Simulation summary

Compound & Symmetry & Theory & Bulk modulus B [GPa] & experimental value \\
\hline
GeInO6Sb & P42nm & r2SCAN & 213 & - \\
IrNi2PtRh4 & P4/mmm & r2SCAN & 253 & - \\
Co4ScZr3 & Pmmm & r2SCAN & 127 & - \\
Y2ZrO5 & Cmcm & r2SCAN & 150 & - \\
fcc Ca & Fm-3m & r2SCAN & 18 & bulk modulus 16.8 GPa (compressibility) \\
NiSb2Sc6 & P-62m & r2SCAN & 79 & - \\
ordered CsPbI1.5Br1.5 & Pmc21 & PET-MAD-S 1.6 (machine-learned potential) & 14 & - \\
B2MoSc & Amm2 & r2SCAN & 205 & - \\